[GFN1-xTB (tight binding)] B2NP [P3m1]: unit cell volume = 35.88 Å³, number of formula units Z = 1
[GGA-PBEsol] V3PtN [Pm-3m]: volume of the conventional unit cell (Z = 1) = 58.77 Å³
[r²SCAN] Sc4SbS3 [Cmmm]: unit cell volume (Z = 2) = 313.0 Å³
[HSE] Ba7CuFe8As16O44 [Pm]: cell volume V (76 atoms) = 1226 Å³
[GGA-PBEsol] antifluorite Na2S [Fm-3m]: cell volume = 273.7 Å³, number of formula units Z = 4
[GGA-PBEsol] AgGe2P3 [Cm]: unit cell volume = 247.9 Å³, number of atoms in the cell = 12
[r2SCAN+D3(BJ)] CsRbS2 [Imm2]: cell volume = 315.5 Å³, number of formula units Z = 2
[PET-OMat-S (machine-learned potential)] MgBe2Hg9S6Te6 [Cm]: unit-cell volume = 1394 Å³, number of formula units Z = 2
[r²SCAN] Ca3MgCu2 [P4/mmm]: volume of the conventional unit cell = 150.3 Å³, number of formula units Z = 1
[r²SCAN] CaAs2 [P2_1/m]: volume of the conventional unit cell (6 atoms) = 138.7 Å³, volume per atom = 23.12 Å³
[EAM (force field)] PtAl5 [P-3m1] (remark: doubtful: it relaxed to a cell whose proportions differ from the given one's by over 8%): conventional cell volume = 95.66 Å³, number of formula units Z = 1, volume per atom = 15.94 Å³
[PET-OMAD-S (machine-learned potential)] CsCl-type cadmium(II) oxide: volume of the unit cell = 24.03 Å³, number of atoms in the cell = 2
[GGA-PBEsol] Zr2V2O [Fd-3m]: volume of the unit cell (Z = 24) = 1741 Å³
[AM05] RuRh3 [P-6m2]: unit cell volume = 53.80 Å³, number of atoms in the cell = 4, volume per atom = 13.45 Å³
[r²SCAN] SrCaPd10 [Pmmm]: cell volume = 218.8 Å³, number of formula units Z = 1
[r²SCAN] CdAl4P4Te [R3m]: cell volume V (hexagonal axes, Z = 3) = 681.9 Å³
[HSE] Cs2NaIrF6 [Fm-3m]: cell volume V (40 atoms) = 689.3 Å³
[GGA-PBEsol] NaTc3Rh3P4 [P-6m2]: conventional cell volume = 151.4 Å³, number of atoms in the cell = 11
[PET-MAD-S 1.6 (machine-learned potential)] scheelite-type rubidium perrhenate: volume of the unit cell = 443.8 Å³, number of atoms in the cell = 24, volume per atom = 18.49 Å³
[r²SCAN] MnZn2Al [P4/mmm]: cell volume V (4 atoms) = 55.36 Å³, volume per atom = 13.84 Å³
[r²SCAN] ZrCuAl [Imma]: volume of the unit cell (12 atoms) = 194.1 Å³, volume per atom = 16.17 Å³
[PET-MAD-S 1.6 (machine-learned potential)] MgBeZn2Te4 [Pm]: cell volume (Z = 1) = 225.2 Å³
[PET-OMAD-S (machine-learned potential)] Nb3Mo13 [Amm2]: cell volume (32 atoms) = 501.9 Å³
[PET-OMAD-S (machine-learned potential)] W3MoO12 [I4mm]: unit-cell volume = 445.6 Å³, number of formula units Z = 2, volume per atom = 13.92 Å³